Computed values

Compound	Space group	Functional	Result
Pt4Se3SO16	No. 44	r²SCAN+D3(BJ)	cell volume V (Z = 2) 563.5 Å³
A15 V3Pd	-	MACE-MPA-0 (machine-learned potential)	cell volume 110.3 Å³; number of formula units Z 2
AgCuFe2Te4	I222	r2SCAN meta-GGA	volume of the unit cell 433.0 Å³; number of formula units Z 2; volume per atom 27.06 Å³
intermetallic LiPd2Al	No. 225	r2SCAN meta-GGA	unit-cell volume 214.1 Å³; number of atoms in the cell 16
CoMoF6	R-3	r²SCAN+U+rVV10	volume of the conventional unit cell (hexagonal axes, 24 atoms) 304.3 Å³; volume per atom 12.68 Å³
Rb4Br3Cl	Pm-3m	DFT (PBE)	conventional cell volume 334.9 Å³; number of atoms in the cell 8; volume per atom 41.86 Å³
C2H9N4O4P	Cc	r²SCAN+rVV10	cell volume (Z = 4) 701.4 Å³
SrCrTeO6	No. 9	r²SCAN+U	unit cell volume (Z = 4) 489.6 Å³; volume per atom 13.60 Å³
hcp Al	-	r2SCAN meta-GGA	volume of the conventional unit cell (2 atoms) 32.06 Å³; volume per atom 16.03 Å³
intermetallic MgHfGa2	No. 123	vdW-DF-C09	unit cell volume 70.15 Å³; number of atoms in the cell 4
barium strontium titanium oxide Ba2SrTi3O9	No. 156	MACE-MPA-0 (machine-learned potential)	volume of the unit cell (Z = 1) 196.5 Å³
Mo2S3Se	No. 12	DFT-LDA	cell volume V 423.8 Å³; number of formula units Z 4